* Ca2AgCu2 in C2/c, (010) surface, 5.6 Å film: PET-MAD-S 1.6 (machine-learned potential) γ<sub>surf</sub> 0.84 J/m2
* Zr5Sn3O in P63/mcm, (10-12) surface: PBEsol γ<sub>surf</sub> 1.56 J/m2
* monoclinic AcCuTe<sub>2</sub>(1 1 -1) slab in P2<sub>1</sub>/c: r2SCAN+rVV10 γ<sub>surf</sub> 0.44 J/m2
* Ba(BrO3)2·H2O in C2/c, (20-1) surface: r²SCAN γ<sub>surf</sub> 0.25 J/m2
* tetragonal Al<sub>2</sub>GeS(0 0 1) slab in I-42d: r2SCAN+rVV10 γ<sub>surf</sub> 1.10 J/m2
* monoclinic Be<sub>3</sub>Co<sub>2</sub>Ru(1 0 0) slab in C2/m: r²SCAN γ<sub>surf</sub> 2.65 J/m2
* AlCHf<sub>2</sub> MAX phase(10-10) slab in P6<sub>3</sub>/mmc: r²SCAN γ<sub>surf</sub> 1.97 J/m2
* tetragonal AgSc<sub>4</sub>Zn(1 1 0) slab in P4/mmm, 4.6-Å-thick slab: mBEEF (remark: doubtful: it includes the strain energy of another functional's geometry) γ<sub>surf</sub> 1.07 J/m2
* hexagonal NaPSn(10-13) slab in P6<sub>3</sub>mc: r²SCAN (remark: may be polar) γ<sub>surf</sub> 0.64 J/m2
* cubic Co<sub>3</sub>MnSi<sub>2</sub>V<sub>2</sub>(2 2 1) slab in Pn-3m: r²SCAN γ<sub>surf</sub> 2.65 J/m2
* Zn3MnS4 in P3m1, (11-20) surface: r2SCAN+U γ<sub>surf</sub> 0.51 J/m2
* tetragonal AgNi<sub>2</sub>Si(1 1 0) slab in P4/mmm, 7.7-Å-thick slab: PBEsol γ<sub>surf</sub> 1.55 J/m2
* rock-salt indium monoselenide(0 0 1) slab in Fm-3m, 11.6-Å-thick slab: LDA (remark: doubtful: it includes the strain energy of another functional's geometry) γ<sub>surf</sub> 0.39 J/m2
* orthorhombic KCO<sub>2</sub>H(0 1 0) slab in Cmcm, 10.2-Å-thick slab: SevenNet-l3i5 (machine-learned potential) γ<sub>surf</sub> 0.24 J/m2
* tetragonal Cs<sub>2</sub>CuF<sub>6</sub>(1 1 2) slab in I4/mmm, outermost layer 2 F, subsurface Cs<sub>2</sub>CuF<sub>2</sub>: r²SCAN γ<sub>surf</sub> 0.18 J/m2
* orthorhombic CoFe<sub>4</sub>(0 1 0) slab in Fmmm, 5.9-Å-thick slab: HSE06 (remark: doubtful: it includes the strain energy of another functional's geometry) γ<sub>surf</sub> 2.25 J/m2